## orthorhombic HgBaGeS4 (space group Ama2, no. 40)
HSE06 results
theoretical smallest direct gap: 2.99 eV
theoretical Eg^SOC: 2.97 eV
theoretical minimum direct band gap with spin-orbit coupling: 2.97 eV

## CuCrTiO4 (space group C2221)
r²SCAN+U results
theoretical smallest direct gap: 0.74 eV

## tetragonal LaTlCs2O4 (space group I-4, no. 82)
HSE06 results
theoretical smallest direct gap: 3.79 eV
theoretical Eg^SOC: 3.28 eV
theoretical minimum direct band gap with spin-orbit coupling: 3.74 eV

## monoclinic EuPSe3 (space group P21/c, no. 14)
HSE06 results
theoretical smallest direct gap: 2.15 eV